Computed values

| Formula | Symmetry | System | measured | Theory | Longitudinal speed of sound in a polycrystal [km/s] | Transverse speed of sound in a polycrystal [km/s] | Elastic Debye temperature [K] |
|---|---|---|---|---|---|---|---|
| cubic Bi3Sr | Pm-3m | - | - | PET-OMAD-S (machine-learned potential) | 2.733 | 1.386 | 147.4 |
| cubic technetium | Fm-3m | - | Tc (P63/mmc): Debye temperature = 422 K (298 K); Tc (hcp, P63/mmc): longitudinal speed of sound = 6220 m/s (polycrystal, 298 K), transverse speed of sound = 3270 m/s (polycrystal, 298 K) | PET-OMAD-S (machine-learned potential) | 5.867 | 2.919 | 403.9 |
| rock-salt zinc oxide | - | at p = 6 GPa | ZnO (hexagonal, point group 6mm, P63mc) at ambient pressure: longitudinal speed of sound = 6.4 km/s (single crystal, extensional mode); ZnO (wurtzite, P63mc) at ambient pressure: transverse speed of sound = 2.833 km/s (single crystal, 293 K, Hill average from single-crystal constants, ultrasonic pulse), Debye temperature = 416 K (calorimetric, low-temperature limit) | PET-OMAD-S (machine-learned potential) | 6.767 | 3.354 | 530.6 |
| rhombohedral B2AsSb | R3m | -0.75% strain applied along the [0001] axis | - | GGA-PBEsol | 6.664 | 4.195 | 549.9 |
| inverse perovskite InSc3N | - | - | - | PET-OMAD-S (machine-learned potential) | 6.508 | 3.980 | 506.8 |
| tetragonal W2PbBaO8 | I-4 | - | - | GGA-PBEsol | 3.667 | 1.784 | 238.8 |
| NbRu2Ti | Fm-3m | - | - | PET-OMAD-S (machine-learned potential) | 5.773 | 2.726 | 371.6 |
| rhombohedral GaSc3Zn2O8 | R-3m | - | - | r2SCAN+D3(BJ) | 7.585 | 4.021 | 594.9 |
| monteponite (cadmium oxide) | - | - | Debye temperature = 415 K (cubic) | GGA-PBEsol | 5.063 | 2.426 | 345.4 |
| cubic B4As3N | P-43m | - | - | GGA-PBEsol | 8.461 | 5.377 | 781.7 |
| bcc iron | Im-3m | - | longitudinal speed of sound = 5.85 km/s (plate (bulk) velocity), transverse speed of sound = 3.25 km/s (298 K, isotropic average from elastic moduli), Debye temperature = 470 K (α, bulk) | MEAM (force field) | 6.043 | 3.304 | 482.6 |
| BaSr2Hg3 | P-3m1 | - | - | GGA-PBEsol | 2.582 | 1.439 | 151.0 |